| compound | symmetry | method | bulk modulus [GPa] |
|---|---|---|---|
| Sm2Pd2In | P4/mbm, No. 127 | r2SCAN meta-GGA | 88 |
| Zr2CoAs4 | P-4m2, No. 115 | PET-OMat-S (machine-learned potential) | 114 |
| CaTeO3 | P2_1/c, No. 14 | r2SCAN meta-GGA | 29 |
| Y5ZrRh6 | Immm | r2SCAN meta-GGA | 124 |